r2SCAN+rVV10 gives Pt(111) deposited on La2SiO5(10-1) (remark: this method failed a lab check: work of separation) a W_sep of 1.23 J/m2. r2SCAN+rVV10 predicts that Mg(10-10) deposited on NiSb(10-10) has a W_sep of 1.85 J/m2, a smallest cross-interface atomic separation of 2.71 Å and a Φ(Mg) − Φ(NiSb) of -1.11 eV. r2SCAN+rVV10 predicts that Pnma NiSi(011) on Cmcm Pd3Te2(110) has a W_sep of 2.33 J/m2, a smallest cross-interface atomic separation of 2.31 Å and a Φ(NiSi) − Φ(Pd3Te2) of -0.12 eV. r2SCAN+rVV10 gives Ag(001) in contact with Ta-terminated TaN(10−11) (tungsten carbide type) a W_sep of 2.86 J/m2, a Wad (capped at 2γ_metal) of 2.59 J/m2, a Young contact angle θY of 0 degrees and a vertical distance across the interface of 2.34 Å. r2SCAN+rVV10 predicts that ZrW2(111) deposited on HgCdTe2(001) [zincblende (100)] (remark: this method failed a lab check: work of separation) has a W_sep of 2.36 J/m2. r2SCAN+rVV10 predicts that BaSe(100) deposited on RbLaSe2(10-14) has a W_sep of 0.835 J/m2, a smallest cross-interface atomic separation of 3.11 Å and an interface dipole (ID) of -0.344 eV. r2SCAN+rVV10 gives Ag2SO4(001) deposited on CaF2(111) a W_sep of 0.552 J/m2, a smallest cross-interface atomic separation of 2.25 Å and an interface dipole (ID) of 0.612 eV. r2SCAN+rVV10 gives hexagonal Si3N4(10-10) deposited on K3As(0001) a W_sep of 1.78 J/m2, a smallest cross-interface atomic separation of 2.32 Å and an interface dipole (ID) of 3.56 eV. r2SCAN+rVV10 predicts that K2PtCl4(111) deposited on BiOBr(001) has a W_sep of 0.16 J/m2, a smallest cross-interface atomic separation of 3.30 Å and an interface dipole (ID) of 0.08 eV. r2SCAN+rVV10 predicts that Sn(100) in contact with VSi-terminated A15-type V3Si(001) has a W_sep of 2.42 J/m2, a Wad (capped at 2γ_metal) of 1.19 J/m2, a Young contact angle θY of 0 degrees and a vertical distance across the interface of 2.25 Å. r2SCAN+rVV10 predicts that K(100) deposited on BaZrN2(001) (remark: this method failed a lab check: work of separation) has a W_sep of 0.28 J/m2. r2SCAN+rVV10 gives YP(100) deposited on SiB3(010) (remark: this method failed a lab check: work of separation) a W_sep of 1.51 J/m2.